Simulation summary

Calculations on NiO3Sn [R3c] with r²SCAN+U yield a C11 of 326 GPa, a C12 of 146 GPa, a C13 of 134 GPa, a C33 of 279 GPa, a C44 of 102 GPa and a C14 of -4.0 GPa. Calculations on La8Ni2Ru [C2/m] with DFT-r2SCAN yield a net magnetic moment μ of 0.09 μ_B/atom. With TASK, we obtain for Al2Co2CuIrMn2 [P-4m2] a density of states within about 0.4 eV of the Fermi energy of 0.324 states/eV per atom, a spin polarization near the Fermi level of 9.08 % and a maximum site-projected spin moment of 3.795 μ_B. With DFT-r2SCAN, we obtain for Nb2Si [P-62m] an average Nb Bader charge of 0.67 e and an average Si Bader charge of -1.35 e. Calculations on C2PaPr [R-3m] with DFT-HSE06 yield a density ρ of 9.25 g/cm^3 and a formation energy ΔE_cp relative to the most competing phases of 55 meV per atom. Calculations on AuCl6Cs2Cu [I4/mmm] with DFT-HSE06 yield a theoretical energy gap of 0.83 eV. Calculations on a missing magnesium atom in ordered MgTe0.25Se0.5S0.25 [P-4m2] (site 2g at 0 0.5 0.15) with r²SCAN+rVV10 with HSE06 band edges yield an E_ZPL (electron capture, initial charge -1) of 0.76 eV, a Franck-Condon shift d_FC for capture of an electron by a center of charge -1 of 0.37 eV, a mean phonon energy E_ph for capture of an electron by the -1 charge state of 32 meV, a lower bound on the electron–phonon coupling strength (Huang–Rhys S) for electron capture at defect charge -1 of 11.3, a configuration-coordinate crossing-point barrier for electron capture by the -1 charge state of 0.10 eV and a vertical emission energy for radiative electron capture by the -1 state of 0.39 eV. Calculations on Ni2RhW [I4/mmm] with DFT (LDA) (remark: doubtful: it includes the strain energy of another functional's geometry) yield a ΔE_f of -0.13 eV per atom.